Calculated properties

Task: estimate the PET-MAD-S 1.6 (machine-learned potential) result for the Pb_Ge defect (site 1 of 3) in tetragonal Cu3GaGe4La2 (P-4m2, tetragonal) (1-in-16 replacement).
Answer: substitution energy 0.86 eV

Task: estimate the r²SCAN result for the Al_In defect in orthorhombic B4InP5 (Imm2, orthorhombic) (1-in-5 replacement).
Answer: substitution energy -1.57 eV

Task: estimate the MACE-MPA-0 (machine-learned potential) result for the Ru_Pb defect (site 2 of 2) in orthorhombic red lead (Pbam, orthorhombic) (1-in-12 replacement).
Answer: substitution energy 1.89 eV

Task: estimate the PET-MAD-S 1.6 (machine-learned potential) result for Zr substituting for Ti in Hf3TiAl8 (R3m) (1 in 4).
Answer: substitution energy -0.71 eV

Task: estimate the PET-OMat-S (machine-learned potential) result for the Au_Ni defect in tetragonal AgCu2Ni (P4/mmm, tetragonal) (1-in-8 replacement).
Answer: substitution energy -0.19 eV

Q: What does r2SCAN+rVV10 give for the Pb_In defect (site 2 of 7) in trigonal GaIn7S2Se6 (P3m1, trigonal) (1-in-21 replacement)?
A: The substitution energy is 1.47 eV.

Task: estimate the LDA result for the Cl_S defect (site 1 of 2) in monoclinic Ge4SSe3 (Pm, monoclinic) (1-in-4 replacement) (remark: doubtful: it includes the strain energy of another functional's geometry).
Answer: substitution energy 0.08 eV

Q: What does PBEsol give for the Rh_Co defect in orthorhombic CoScSn4 (Fmmm, orthorhombic) (1-in-4 replacement)?
A: The substitution energy is -1.02 eV.

Q: What does LDA give for the W_In defect in B1 indium monoselenide (1-in-16 replacement) (remark: doubtful: it includes the strain energy of another functional's geometry)?
A: The substitution energy is 1.50 eV.

Q: What does HSE06 give for the Mg_Co defect in tetragonal Co2Si2Zr (I4/mmm, tetragonal) (1-in-10 replacement)?
A: The substitution energy is 2.34 eV.

Q: What does HSE06 give for the Ti_Al defect in AlC2Zr3 MAX phase (1-in-6 replacement) (remark: doubtful: it includes the strain energy of another functional's geometry)?
A: The substitution energy is 2.02 eV.

Q: What does HSE06 give for Zn substituting for Ga (site 1 of 2) in InCu3Ga4O8 (Pmm2) (1 in 8)?
A: The substitution energy is 1.60 eV.

Task: estimate the HSE06 result for the Ta_Ti defect in tetragonal GaMg2Ti (P4/mmm, tetragonal) (1-in-8 replacement).
Answer: substitution energy 0.65 eV

Task: estimate the PBEsol result for the Al_Ge defect in tetragonal germanium ditelluride (I-4, tetragonal) (1-in-10 replacement).
Answer: substitution energy -0.82 eV

Task: estimate the r²SCAN result for the Y_Hf defect in orthorhombic CrHfSi (Pnma, orthorhombic) (1-in-8 replacement).
Answer: substitution energy 1.10 eV

Q: What does PET-OMat-S (machine-learned potential) give for the Ta_Zr defect (site 2 of 3) in trigonal C8Hf5Zr3 (P3m1, trigonal) (1-in-9 replacement)?
A: The substitution energy is 0.18 eV.

Q: What does r²SCAN give for the Ni_Co defect in tetragonal Al4CoRu3 (P4/mmm, tetragonal) (1-in-4 replacement)?
A: The substitution energy is -0.45 eV.

Task: estimate the r²SCAN result for the Ge_C defect in monoclinic CN2Ti3 (P21/m, monoclinic) (1-in-4 replacement).
Answer: substitution energy 4.96 eV

Q: What does SevenNet-0 (machine-learned potential) give for the Sb_Se defect in a sheet of HgSe2Te (1-in-24 replacement)?
A: The substitution energy is 0.16 eV.

Q: What does SOGGA give for Mo substituting for V (site 1 of 4) in V2O3F3 (P1) (1 in 12) (remark: doubtful: it includes the strain energy of another functional's geometry)?
A: The substitution energy is 1.63 eV.

Q: What does PBEsol give for Y substituting for La in La2PdCu3As4 (P-4m2) (1 in 8)?
A: The substitution energy is 0.63 eV.

Task: estimate the HSE06 result for the Mo_Nb defect (site 2 of 2) in orthorhombic IrNb (Pmma, orthorhombic) (1-in-12 replacement) (remark: doubtful: the cell isn't fully relaxed).
Answer: substitution energy -0.16 eV

Q: What does r²SCAN give for Ta substituting for V in NaVO2F2 (P21) (1 in 4)?
A: The substitution energy is -1.85 eV.

Task: estimate the r²SCAN result for the Zn_Mg defect in tetragonal Mg2Pd5Y (I4/mmm, tetragonal) (1-in-8 replacement).
Answer: substitution energy 0.13 eV

Task: estimate the WC result for the Mn_Zn defect in stannite-type copper zinc germanium selenide (1-in-4 replacement) (remark: doubtful: it includes the strain energy of another functional's geometry).
Answer: substitution energy 0.52 eV

Q: What does HSE06 give for the F_O defect (next to 6 Sr) in cubic CaO4Sr3 (Pm-3m, cubic) (1-in-16 replacement) (remark: doubtful: it includes the strain energy of another functional's geometry)?
A: The substitution energy is 0.86 eV.

Q: What does PBEsol give for the La_Ba defect in tetragonal Ba2N2Ru (I4/mmm, tetragonal) (1-in-10 replacement)?
A: The substitution energy is -0.87 eV.

Task: estimate the SCAN+rVV10 result for Be substituting for Ge in rutile GeO2 (P42/mnm) (1 in 16) (remark: doubtful: it includes the strain energy of another functional's geometry).
Answer: substitution energy 3.06 eV

Task: estimate the r2SCAN+D3(BJ)-ATM result for the Te_Si defect in hexagonal silica (P6322, hexagonal) (1-in-12 replacement).
Answer: substitution energy 7.71 eV

Task: estimate the PBEsol result for the Zn_Ni defect in cubic Al2NiW (Fm-3m, cubic) (1-in-8 replacement).
Answer: substitution energy 0.93 eV

Task: estimate the r²SCAN result for the Mg_Ti defect (6-fold site) in cubic CoTi2 (Fd-3m, cubic) (1-in-16 replacement).
Answer: substitution energy 1.24 eV

Task: estimate the PBEsol result for Li substituting for Si in Ir3Si (I4/mcm) (1 in 8).
Answer: substitution energy 2.35 eV